* Zr6C5 in C2/m, (131) surface: r²SCAN vacuum work function 3.43 eV
* monoclinic Pd₄CuSn(010) slab in C2/m, No. 12, 8.6 Å film: LDA vacuum work function 4.63 eV
* LaNiGe in P63/mmc, (11-20) surface, 4.1 Å film: r²SCAN vacuum work function 3.70 eV
* hexagonal Hf₆ZnSn₂(101̄0) slab in P6̄2m, No. 189, 13.2 Å film: HSE06 vacuum work function 4.02 eV
* cubic PtGe₂(311) slab in Fm3̄m, No. 225, 9.0 Å film: r²SCAN vacuum work function 4.81 eV
* trigonal BaLaPd₂Sb₂(112̄0) slab in P3̄m1, No. 164, 4.6 Å film: HSE06 vacuum work function 4.29 eV
* CaGeN in P4/nmm, (110) surface: r²SCAN vacuum work function 2.89 eV
* rhombohedral ordered Mg₀.₂₅Zn₀.₇₅(0001) slab in R3̄m, No. 166, MgZn₂ termination above 3 Zn: r²SCAN vacuum work function 4.45 eV
* tetragonal RhPd₃(100) slab in I4/mmm, No. 139, 7.7 Å film: PBEsol vacuum work function 5.25 eV
* orthorhombic Cr₂P(101) slab in Pnma, No. 62: PBEsol vacuum work function 4.58 eV
* tetragonal La₂O(110) slab in P4/mmm, No. 123, 12.8 Å film: BLYP vacuum work function 1.22 eV
* cubic MnOs(211) slab in Pm3̄m, No. 221: r²SCAN vacuum work function 4.32 eV
* La4Os6O19 in I23, (211) surface, ending in O (out of OsO) over O, LaO3 and OsO: r²SCAN vacuum work function 4.31 eV
* tetragonal PtNi₃(100) slab in I4/mmm, No. 139, 9.0 Å film: PBEsol vacuum work function 5.19 eV
* skutterudite IrP₃(310) slab, P termination above 2 P, 2 P (out of 3 P) and 2 Ir: r²SCAN vacuum work function 5.20 eV
* tetragonal Ta₂AuAl(100) slab in I4/mmm, No. 139, 3.9 Å film: HSE06 vacuum work function 4.12 eV